- O7Ta2Th in C2/m, monoclinic, conduction electrons: HSE06+SOC thermoelectric power (TEP) at 900 K with doping of 1e+18 per cubic centimetre -664 uV/K, thermoelectric power (TEP) at 900 K with doping of 1e+19 per cubic centimetre -466 uV/K, thermoelectric power (TEP) at 900 K with doping of 1e+20 per cubic centimetre -268 uV/K, thermoelectric power (TEP) at 900 K with doping of 1e+21 per cubic centimetre -86 uV/K
- zirconium silicate in I41/amd, tetragonal, fluorine dopant on an oxygen site (F_O), in the growth regime where the defect forms most readily: r2SCAN with HSE06 band edges E_form (EF at midgap) -0.08 eV
- Mg5AgIn in P4/mmm: PBEsol near-Fermi-level density of states (DOS, window half-width ≈ 0.2 eV) 0.326 states/eV per atom
- CaMnP2 in Pnma, orthorhombic: r2SCAN enthalpy of formation -0.9 eV/atom